DFT results

Task: estimate the DFT (r2SCAN) result for Sr$_{2}$PdSi$_{3}$ (P6/mmm) (remark: metallic, and in good metals electrons carry most of the heat).
Answer: K/μ 1.55, longitudinal acoustic velocity 5.41 km s⁻¹, transverse elastic wave velocity v$_{t}$ 3.19 km s⁻¹, average sound velocity 3.53 km s⁻¹, Debye temperature θ$_{D}$ 370 K and minimum lattice contribution to the thermal conductivity 0.81 W/(m K)

Task: estimate the r²SCAN+rVV10 result for C22H22CoN8O6S2 (P-1).
Answer: K/μ 1.97, longitudinal acoustic velocity 3.73 km s⁻¹, transverse elastic wave velocity v$_{t}$ 2.05 km s⁻¹, average sound velocity 2.29 km s⁻¹, Debye temperature θ$_{D}$ 314 K and minimum lattice contribution to the thermal conductivity 0.93 W/(m K)

Task: estimate the DFT (r2SCAN) result for ZrTa$_{5}$Nb$_{4}$ (P4/mmm) (remark: metallic, and in good metals electrons carry most of the heat).
Answer: K/μ 3.55, longitudinal acoustic velocity 4.40 km s⁻¹, transverse elastic wave velocity v$_{t}$ 1.99 km s⁻¹, average sound velocity 2.24 km s⁻¹, Debye temperature θ$_{D}$ 252 K and minimum lattice contribution to the thermal conductivity 0.67 W/(m K)

Task: estimate the DFT (r2SCAN) result for Al$_{2}$AsP (I$\bar{4}$2d).
Answer: K/μ 1.72, longitudinal acoustic velocity 6.94 km s⁻¹, transverse elastic wave velocity v$_{t}$ 3.97 km s⁻¹, average sound velocity 4.41 km s⁻¹, Debye temperature θ$_{D}$ 471 K and minimum lattice contribution to the thermal conductivity 1.1 W/(m K)

Q: What does DFT (r2SCAN) give for Ti$_{4}$SiC$_{2}$ (Cmcm) (remark: metallic, and in good metals electrons carry most of the heat)?
A: The K/μ is 1.54, the longitudinal acoustic velocity is 8.81 km s⁻¹, the transverse elastic wave velocity v$_{t}$ is 5.20 km s⁻¹, the average sound velocity is 5.76 km s⁻¹, the Debye temperature θ$_{D}$ is 735 K and the minimum lattice contribution to the thermal conductivity is 2.0 W/(m K).

Q: What does r²SCAN+U give for MoP3O9 (Cc)?
A: The K/μ is 1.39, the longitudinal acoustic velocity is 5.51 km s⁻¹, the transverse elastic wave velocity v$_{t}$ is 3.34 km s⁻¹, the average sound velocity is 3.69 km s⁻¹, the Debye temperature θ$_{D}$ is 466 K and the minimum lattice contribution to the thermal conductivity is 1.2 W/(m K).

Task: estimate the DFT (r2SCAN) result for Cu$_{2}$P$_{7}$ (C2/m).
Answer: K/μ 1.35, longitudinal acoustic velocity 6.59 km s⁻¹, transverse elastic wave velocity v$_{t}$ 4.02 km s⁻¹, average sound velocity 4.44 km s⁻¹, Debye temperature θ$_{D}$ 507 K and minimum lattice contribution to the thermal conductivity 1.2 W/(m K)

Task: estimate the DFT (r2SCAN) result for NdB$_{6}$ (neodymium hexaboride) (Pm$\bar{3}$m) (remark: metallic, and in good metals electrons carry most of the heat).
Answer: K/μ 1.53, longitudinal acoustic velocity 8.30 km s⁻¹, transverse elastic wave velocity v$_{t}$ 4.91 km s⁻¹, average sound velocity 5.43 km s⁻¹, Debye temperature θ$_{D}$ 750 K and minimum lattice contribution to the thermal conductivity 2.2 W/(m K)
In the lab, NdB6 (Pm-3m) shows a Debye temperature of 752 K.

Task: estimate the DFT (r2SCAN) result for Mn4GeS8 (R-3m) (remark: metallic, and in good metals electrons carry most of the heat).
Answer: K/μ 1.35, longitudinal acoustic velocity 5.03 km s⁻¹, transverse elastic wave velocity v$_{t}$ 3.07 km s⁻¹, average sound velocity 3.39 km s⁻¹, Debye temperature θ$_{D}$ 378 K and minimum lattice contribution to the thermal conductivity 0.87 W/(m K)

Task: estimate the r²SCAN+rVV10 result for BaPt$_{2}$Sb (R$\bar{3}$m) (remark: metallic, and in good metals electrons carry most of the heat).
Answer: K/μ 2.79, longitudinal acoustic velocity 3.29 km s⁻¹, transverse elastic wave velocity v$_{t}$ 1.62 km s⁻¹, average sound velocity 1.82 km s⁻¹, Debye temperature θ$_{D}$ 185 K and minimum lattice contribution to the thermal conductivity 0.42 W/(m K)

Task: estimate the DFT (r2SCAN) result for CaNi$_{6}$P$_{4}$ (P$\bar{6}$m2) (remark: metallic, and in good metals electrons carry most of the heat).
Answer: K/μ 2.51, longitudinal acoustic velocity 6.44 km s⁻¹, transverse elastic wave velocity v$_{t}$ 3.28 km s⁻¹, average sound velocity 3.68 km s⁻¹, Debye temperature θ$_{D}$ 476 K and minimum lattice contribution to the thermal conductivity 1.4 W/(m K)

Q: What does r²SCAN+rVV10 give for Ba$_{3}$Al$_{3}$As$_{5}$ (R$\bar{3}$c)?
A: The K/μ is 1.97, the longitudinal acoustic velocity is 3.87 km s⁻¹, the transverse elastic wave velocity v$_{t}$ is 2.13 km s⁻¹, the average sound velocity is 2.37 km s⁻¹, the Debye temperature θ$_{D}$ is 230 K and the minimum lattice contribution to the thermal conductivity is 0.48 W/(m K).

Task: estimate the DFT (r2SCAN) result for ScMg$_{5}$Rh$_{6}$ (Cmmm) (remark: metallic, and in good metals electrons carry most of the heat).
Answer: K/μ 1.99, longitudinal acoustic velocity 5.51 km s⁻¹, transverse elastic wave velocity v$_{t}$ 3.02 km s⁻¹, average sound velocity 3.37 km s⁻¹, Debye temperature θ$_{D}$ 407 K and minimum lattice contribution to the thermal conductivity 1.1 W/(m K)

Task: estimate the r²SCAN+rVV10 result for CAs2O5 (P1).
Answer: K/μ 1.60, longitudinal acoustic velocity 3.90 km s⁻¹, transverse elastic wave velocity v$_{t}$ 2.28 km s⁻¹, average sound velocity 2.52 km s⁻¹, Debye temperature θ$_{D}$ 312 K and minimum lattice contribution to the thermal conductivity 0.81 W/(m K)

Q: What does DFT (r2SCAN) give for ZrRh$_{3}$Ge$_{2}$ (P6$_{3}$/mmc) (remark: metallic, and in good metals electrons carry most of the heat)?
A: The K/μ is 2.65, the longitudinal acoustic velocity is 5.54 km s⁻¹, the transverse elastic wave velocity v$_{t}$ is 2.78 km s⁻¹, the average sound velocity is 3.11 km s⁻¹, the Debye temperature θ$_{D}$ is 374 K and the minimum lattice contribution to the thermal conductivity is 1.0 W/(m K).

Task: estimate the DFT (r2SCAN) result for NiAlS$_{2}$ (I2$_{1}$2$_{1}$2$_{1}$).
Answer: K/μ 2.53, longitudinal acoustic velocity 6.31 km s⁻¹, transverse elastic wave velocity v$_{t}$ 3.21 km s⁻¹, average sound velocity 3.60 km s⁻¹, Debye temperature θ$_{D}$ 410 K and minimum lattice contribution to the thermal conductivity 1.0 W/(m K)

Q: What does DFT (r2SCAN) give for Sr2Zn7Ga (P-4m2) (remark: metallic, and in good metals electrons carry most of the heat)?
A: The K/μ is 2.07, the longitudinal acoustic velocity is 3.99 km s⁻¹, the transverse elastic wave velocity v$_{t}$ is 2.16 km s⁻¹, the average sound velocity is 2.41 km s⁻¹, the Debye temperature θ$_{D}$ is 265 K and the minimum lattice contribution to the thermal conductivity is 0.63 W/(m K).

Task: estimate the DFT (r2SCAN) result for NdPdSb (P6$_{3}$/mmc) (remark: metallic, and in good metals electrons carry most of the heat).
Answer: K/μ 2.54, longitudinal acoustic velocity 4.03 km s⁻¹, transverse elastic wave velocity v$_{t}$ 2.05 km s⁻¹, average sound velocity 2.30 km s⁻¹, Debye temperature θ$_{D}$ 236 K and minimum lattice contribution to the thermal conductivity 0.54 W/(m K)

Task: estimate the DFT (r2SCAN) result for TaNi$_{2}$B$_{4}$ (Immm) (remark: metallic, and in good metals electrons carry most of the heat).
Answer: K/μ 1.97, longitudinal acoustic velocity 7.11 km s⁻¹, transverse elastic wave velocity v$_{t}$ 3.92 km s⁻¹, average sound velocity 4.36 km s⁻¹, Debye temperature θ$_{D}$ 635 K and minimum lattice contribution to the thermal conductivity 2.0 W/(m K)

Q: What does DFT (r2SCAN) give for Pb$_{2}$LuAl$_{3}$O$_{8}$ (Pn$\bar{3}$m)?
A: The K/μ is 2.08, the longitudinal acoustic velocity is 5.31 km s⁻¹, the transverse elastic wave velocity v$_{t}$ is 2.87 km s⁻¹, the average sound velocity is 3.21 km s⁻¹, the Debye temperature θ$_{D}$ is 389 K and the minimum lattice contribution to the thermal conductivity is 1.0 W/(m K).

Task: estimate the DFT (r2SCAN) result for CrTi$_{3}$S$_{6}$ (R$\bar{3}$).
Answer: K/μ 1.18, longitudinal acoustic velocity 6.15 km s⁻¹, transverse elastic wave velocity v$_{t}$ 3.87 km s⁻¹, average sound velocity 4.26 km s⁻¹, Debye temperature θ$_{D}$ 487 K and minimum lattice contribution to the thermal conductivity 1.1 W/(m K)

Q: What does DFT (r2SCAN) give for BaYBO4 (P21/m)?
A: The K/μ is 3.00, the longitudinal acoustic velocity is 4.59 km s⁻¹, the transverse elastic wave velocity v$_{t}$ is 2.20 km s⁻¹, the average sound velocity is 2.48 km s⁻¹, the Debye temperature θ$_{D}$ is 315 K and the minimum lattice contribution to the thermal conductivity is 0.91 W/(m K).

Task: estimate the DFT (r2SCAN) result for Fe$_{2}$IrPd (P4/mmm) (remark: metallic, and in good metals electrons carry most of the heat).
Answer: K/μ 2.24, longitudinal acoustic velocity 5.12 km s⁻¹, transverse elastic wave velocity v$_{t}$ 2.71 km s⁻¹, average sound velocity 3.02 km s⁻¹, Debye temperature θ$_{D}$ 378 K and minimum lattice contribution to the thermal conductivity 1.0 W/(m K)

Task: estimate the r²SCAN+rVV10 result for C12H11N3O2 (P-1).
Answer: K/μ 2.41, longitudinal acoustic velocity 3.71 km s⁻¹, transverse elastic wave velocity v$_{t}$ 1.92 km s⁻¹, average sound velocity 2.15 km s⁻¹, Debye temperature θ$_{D}$ 305 K and minimum lattice contribution to the thermal conductivity 0.95 W/(m K)

Q: What does r²SCAN+U give for BaSrCoF6 (P-31c)?
A: The K/μ is 3.02, the longitudinal acoustic velocity is 4.35 km s⁻¹, the transverse elastic wave velocity v$_{t}$ is 2.08 km s⁻¹, the average sound velocity is 2.34 km s⁻¹, the Debye temperature θ$_{D}$ is 266 K and the minimum lattice contribution to the thermal conductivity is 0.69 W/(m K).

Q: What does DFT (r2SCAN) give for Zr4MnN2 (Cmcm) (remark: metallic, and in good metals electrons carry most of the heat)?
A: The K/μ is 1.40, the longitudinal acoustic velocity is 6.51 km s⁻¹, the transverse elastic wave velocity v$_{t}$ is 3.94 km s⁻¹, the average sound velocity is 4.35 km s⁻¹, the Debye temperature θ$_{D}$ is 520 K and the minimum lattice contribution to the thermal conductivity is 1.3 W/(m K).

Q: What does r²SCAN+rVV10 give for Mg2Sn2As3P (C2)?
A: The K/μ is 2.23, the longitudinal acoustic velocity is 4.65 km s⁻¹, the transverse elastic wave velocity v$_{t}$ is 2.47 km s⁻¹, the average sound velocity is 2.76 km s⁻¹, the Debye temperature θ$_{D}$ is 275 K and the minimum lattice contribution to the thermal conductivity is 0.60 W/(m K).

Q: What does DFT (r2SCAN) give for Ti$_{2}$Mn$_{3}$Fe (R$\bar{3}$m) (remark: metallic, and in good metals electrons carry most of the heat)?
A: The K/μ is 1.63, the longitudinal acoustic velocity is 6.30 km s⁻¹, the transverse elastic wave velocity v$_{t}$ is 3.66 km s⁻¹, the average sound velocity is 4.06 km s⁻¹, the Debye temperature θ$_{D}$ is 511 K and the minimum lattice contribution to the thermal conductivity is 1.4 W/(m K).

Q: What does DFT (r2SCAN) give for Hf$_{3}$Pt$_{5}$ (P4/mmm) (remark: metallic, and in good metals electrons carry most of the heat)?
A: The K/μ is 2.85, the longitudinal acoustic velocity is 4.08 km s⁻¹, the transverse elastic wave velocity v$_{t}$ is 1.99 km s⁻¹, the average sound velocity is 2.24 km s⁻¹, the Debye temperature θ$_{D}$ is 257 K and the minimum lattice contribution to the thermal conductivity is 0.67 W/(m K).

Q: What does DFT (r2SCAN) give for Ni$_{9}$InSb$_{2}$ (P4/mmm) (remark: metallic, and in good metals electrons carry most of the heat)?
A: The K/μ is 2.17, the longitudinal acoustic velocity is 5.52 km s⁻¹, the transverse elastic wave velocity v$_{t}$ is 2.95 km s⁻¹, the average sound velocity is 3.29 km s⁻¹, the Debye temperature θ$_{D}$ is 422 K and the minimum lattice contribution to the thermal conductivity is 1.2 W/(m K).

Q: What does DFT (r2SCAN) give for YPd$_{2}$Zn$_{3}$ (P6/mmm) (remark: metallic, and in good metals electrons carry most of the heat)?
A: The K/μ is 2.53, the longitudinal acoustic velocity is 4.69 km s⁻¹, the transverse elastic wave velocity v$_{t}$ is 2.39 km s⁻¹, the average sound velocity is 2.68 km s⁻¹, the Debye temperature θ$_{D}$ is 311 K and the minimum lattice contribution to the thermal conductivity is 0.80 W/(m K).

Q: What does DFT (r2SCAN) give for Ti$_{3}$Ir$_{4}$In (P4/mmm) (remark: metallic, and in good metals electrons carry most of the heat)?
A: The K/μ is 2.34, the longitudinal acoustic velocity is 5.13 km s⁻¹, the transverse elastic wave velocity v$_{t}$ is 2.68 km s⁻¹, the average sound velocity is 2.99 km s⁻¹, the Debye temperature θ$_{D}$ is 359 K and the minimum lattice contribution to the thermal conductivity is 0.95 W/(m K).